DFT results

DFT (r2SCAN) predicts that MgSc2N (space group No. 166) has a lowest optical phonon at the zone centre (negative if imaginary) of 113.8 cm⁻¹, a resistivity from phonons at 300 K (in the basal plane) of 27.81 μΩ cm, a resistivity from phonons at 300 K (along c) of 77.24 μΩ cm, an electron-phonon coupling constant λ of 0.328 and an electrons' mean free path at 300 K of 5.888 nm. rVV10 gives ScBiSb2Te6 (space group No. 160) a lowest optical phonon at the zone centre (negative if imaginary) of 18.17 cm⁻¹. DFT (r2SCAN) predicts that NaRhF6 (space group R-3) has a lowest optical phonon at the zone centre (negative if imaginary) of -42.68 cm⁻¹. DFT (PBEsol) predicts that VFe3Se4 (space group No. 215) has a lowest optical phonon at the zone centre (negative if imaginary) of 60.29 cm⁻¹. DFT (PBEsol) gives Fe2Pd3Cu (space group No. 123) a lowest optical phonon at the zone centre (negative if imaginary) of 87.65 cm⁻¹. HSEsol gives LaPtSn (space group No. 187) (-3.6% biaxial strain in the (11-20) plane, other dimensions held) a lowest optical phonon at the zone centre (negative if imaginary) of 91.81 cm⁻¹. MACE-MPA-0 (machine-learned potential) predicts that LiPt2Au9 (space group P-3m1) has a lowest optical phonon at the zone centre (negative if imaginary) of 40.54 cm⁻¹. PET-OMat-S (machine-learned potential) gives Lu2RuNi3 (space group No. 166) (-3.6% biaxial strain in the (10-10) plane) a lowest optical phonon at the zone centre (negative if imaginary) of 93.88 cm⁻¹.